{"compound": "RuPSe", "space_group": "P21/c", "method": "BLYP", "unit cell volume (Z = 4) [Å³]": 216.9}